Simulation summary

When Li2PdPt (space group P6_3/mmc, #194) is calculated with r²SCAN, the average volume per atom is 13.6 Å³/atom.